Simulation summary

* Zn3Ag (P-6m2, No. 187): r²SCAN plasma frequency 8.21 eV, rms Fermi velocity 13.0 ×10⁵ m/s, resistivity times mean free path 9.98 ×10⁻¹⁶ Ω m², lowest plasma frequency 8.16 eV, highest plasma frequency 8.32 eV, resistivity times mean free path along best axis 9.55 ×10⁻¹⁶ Ω m²
* Au2Ba5N2 (C2/m, No. 12): r2SCAN+rVV10 plasma frequency 1.67 eV, rms Fermi velocity 3.69 ×10⁵ m/s, resistivity times mean free path 68.4 ×10⁻¹⁶ Ω m², lowest plasma frequency 1.49 eV, highest plasma frequency 1.93 eV, resistivity times mean free path along best axis 54.9 ×10⁻¹⁶ Ω m²
* SnZr4Te5 (C2/m, No. 12): r2SCAN+rVV10 plasma frequency 2.88 eV, rms Fermi velocity 4.55 ×10⁵ m/s, resistivity times mean free path 28.8 ×10⁻¹⁶ Ω m², lowest plasma frequency 1.75 eV, highest plasma frequency 3.58 eV, resistivity times mean free path along best axis 20.7 ×10⁻¹⁶ Ω m²
* In2MgLa4 (R-3m, No. 166): r²SCAN plasma frequency 1.34 eV, rms Fermi velocity 1.98 ×10⁵ m/s, resistivity times mean free path 58.5 ×10⁻¹⁶ Ω m², lowest plasma frequency 0.88 eV, highest plasma frequency 1.52 eV, resistivity times mean free path along best axis 46.7 ×10⁻¹⁶ Ω m²
* FeZrP (P4/nmm, No. 129): r²SCAN plasma frequency 2.25 eV, rms Fermi velocity 3.14 ×10⁵ m/s, resistivity times mean free path 33.2 ×10⁻¹⁶ Ω m², lowest plasma frequency 2.00 eV, highest plasma frequency 2.36 eV, resistivity times mean free path along best axis 29.8 ×10⁻¹⁶ Ω m²
* Ti5As2S (Pbam, No. 55): r²SCAN plasma frequency 2.42 eV, rms Fermi velocity 2.91 ×10⁵ m/s, resistivity times mean free path 25.4 ×10⁻¹⁶ Ω m², lowest plasma frequency 2.22 eV, highest plasma frequency 2.57 eV, resistivity times mean free path along best axis 22.4 ×10⁻¹⁶ Ω m²
* MgNiIn (Pnma): r²SCAN plasma frequency 4.43 eV, rms Fermi velocity 6.05 ×10⁵ m/s, resistivity times mean free path 15.7 ×10⁻¹⁶ Ω m², lowest plasma frequency 3.73 eV, highest plasma frequency 5.33 eV, resistivity times mean free path along best axis 10.5 ×10⁻¹⁶ Ω m²
* kappa-CoMo4Zr9: r²SCAN plasma frequency 1.96 eV, rms Fermi velocity 1.84 ×10⁵ m/s, resistivity times mean free path 26.4 ×10⁻¹⁶ Ω m², lowest plasma frequency 1.90 eV, highest plasma frequency 2.07 eV, resistivity times mean free path along best axis 23.7 ×10⁻¹⁶ Ω m²
* ZnPd4Ca5 (P4/mmm, No. 123): r²SCAN plasma frequency 4.50 eV, rms Fermi velocity 8.30 ×10⁵ m/s, resistivity times mean free path 21.7 ×10⁻¹⁶ Ω m², lowest plasma frequency 3.92 eV, highest plasma frequency 4.77 eV, resistivity times mean free path along best axis 19.2 ×10⁻¹⁶ Ω m²
* ZrScAs2 (P4/mmm, No. 123): r²SCAN plasma frequency 4.89 eV, rms Fermi velocity 7.17 ×10⁵ m/s, resistivity times mean free path 15.1 ×10⁻¹⁶ Ω m², lowest plasma frequency 4.76 eV, highest plasma frequency 5.14 eV, resistivity times mean free path along best axis 13.8 ×10⁻¹⁶ Ω m²
* ZnPdHo (P-62m, No. 189): r²SCAN plasma frequency 3.84 eV, rms Fermi velocity 3.91 ×10⁵ m/s, resistivity times mean free path 14.6 ×10⁻¹⁶ Ω m², lowest plasma frequency 3.24 eV, highest plasma frequency 4.83 eV, resistivity times mean free path along best axis 9.33 ×10⁻¹⁶ Ω m²
* Zn2MgSr3 (P4/mmm, No. 123): r²SCAN plasma frequency 4.30 eV, rms Fermi velocity 5.59 ×10⁵ m/s, resistivity times mean free path 16.8 ×10⁻¹⁶ Ω m², lowest plasma frequency 4.23 eV, highest plasma frequency 4.33 eV, resistivity times mean free path along best axis 15.9 ×10⁻¹⁶ Ω m²
* V12MnGa3 (Pmmm): r²SCAN plasma frequency 2.44 eV, rms Fermi velocity 1.88 ×10⁵ m/s, resistivity times mean free path 17.2 ×10⁻¹⁶ Ω m², lowest plasma frequency 2.27 eV, highest plasma frequency 2.69 eV, resistivity times mean free path along best axis 14.5 ×10⁻¹⁶ Ω m²
* Hf3Ni2CuAl3 (P-62m): r²SCAN plasma frequency 3.16 eV, rms Fermi velocity 3.97 ×10⁵ m/s, resistivity times mean free path 21.7 ×10⁻¹⁶ Ω m², lowest plasma frequency 1.44 eV, highest plasma frequency 5.08 eV, resistivity times mean free path along best axis 9.05 ×10⁻¹⁶ Ω m²
* Ti6CN (C2/m, No. 12): r²SCAN plasma frequency 3.21 eV, rms Fermi velocity 2.92 ×10⁵ m/s, resistivity times mean free path 14.6 ×10⁻¹⁶ Ω m², lowest plasma frequency 2.79 eV, highest plasma frequency 3.93 eV, resistivity times mean free path along best axis 9.95 ×10⁻¹⁶ Ω m²
* Al4AgYGe2 (R-3m, No. 166): r²SCAN plasma frequency 3.99 eV, rms Fermi velocity 8.23 ×10⁵ m/s, resistivity times mean free path 26.1 ×10⁻¹⁶ Ω m², lowest plasma frequency 2.00 eV, highest plasma frequency 4.68 eV, resistivity times mean free path along best axis 18.9 ×10⁻¹⁶ Ω m²